Simulation summary

* Ca2OBr2 [P21/c]: r2SCAN, averaged at 300 K, over all directions average effective mass of holes 6.62 m₀
* Cu2ZnSiSe2S2 [C2]: r2SCAN, averaged at 300 K average effective mass of holes 0.94 m₀